Computed values

formula & symmetry & functional & result \\
\hline
orthorhombic barium telluride (BaTe) & Cmcm, orthorhombic & r2SCAN+rVV10 & cell volume V (8 atoms) 322.0 Å³ \\
orthorhombic TaPd2 & Immm, orthorhombic & PBEsol & unit cell volume 91.62 Å³; number of formula units Z 2 \\
tetragonal In2ScAgPd2 & I4mm, tetragonal & PBEsol & unit cell volume 429.7 Å³; number of formula units Z 4 \\
D019 WIr3 & P63/mmc & HISS & volume of the conventional unit cell 112.6 Å³; number of atoms in the cell 8; volume per atom 14.07 Å³ \\